{"formula": "monoclinic Sr2GdMoO6", "sg": "P21/c", "xc": "r2SCAN+U, at 300 K with vibrations", "volume at 300 K with vibrations by r2SCAN+U [Å³ per atom]": 14.31}